{"formula": "monoclinic Al3Pt2Sr4", "sg": "C2/m", "xc": "r2SCAN", "bulk modulus [GPa]": 38}
{"formula": "triclinic barium cadmium diphosphate", "sg": "P-1", "xc": "r2SCAN", "one-dimensional r.m.s. amplitude of vibration of barium atoms at 298 K [angstrom]": 0.096, "one-dimensional r.m.s. amplitude of vibration of cadmium atoms at 298 K [angstrom]": 0.106, "one-dimensional r.m.s. amplitude of vibration of phosphorus atoms at 298 K [angstrom]": 0.081, "one-dimensional r.m.s. amplitude of vibration of oxygen atoms at 298 K [angstrom]": 0.104}